| compound | symmetry | functional | valence-band spin-splitting energy [meV] | spin-splitting coefficient α_VB [eV Å] | energy separation of the spin-split conduction bands [meV] | linear spin-splitting coefficient of the conduction band [eV Å] |
|---|---|---|---|---|---|---|
| Pb3(BO3)2 | C2/m | r2SCAN+SOC | 0.00 | 0.00 | 0.00 | 0.00 |